Simulation summary

Formula  Space group  Method  Lightness (L*)  Colour parameter a*  b* coordinate in CIELAB colour space  CIELAB chroma C*
TiVW2  Immm, no. 71  r2SCAN meta-GGA  78  1  2  2
Ti4GaSiC2  P-6m2, no. 187  r2SCAN meta-GGA  75  0.00  3  3